With HSE06 hybrid DFT, we obtain for Pt₈PdNi₂ in C2/m a calculated E_g of 0.00 eV.
With DD-r2SCANH with spin-orbit coupling, we obtain for AlSb in F-43m a calculated E_g of 1.68 eV. In experiments on it, the band gap is 1.62 eV (cubic, 298 K).
Calculations on C₁₁H₁₂F₂O₄ in C2 with HSE06 hybrid DFT yield a calculated E_g of 4.96 eV.
Calculations on PtAs₂ in Pbca with HSE06 hybrid DFT yield a calculated E_g of 0.46 eV. In experiments on PtAs2 (Pa-3), the band gap is 0.5 eV (ceramic, thermal gap, approximate, resistivity vs temperature).
With HSE06 hybrid DFT, we obtain for TaVP2O10 in P4mm (at 6 GPa) a calculated E_g of 2.87 eV.
Calculations on Ga₂MgSiN₄ in Pmn2₁ with DD-RSH-CAM with spin-orbit coupling yield a calculated E_g of 5.13 eV.
With r2SCAN+U, we obtain for PuAg₃F₈ in C2/m a calculated E_g of 0.00 eV.
With rVV10, we obtain for VLiBr₄ in P2/m (ferromagnetic alignment) a calculated E_g of 0.00 eV.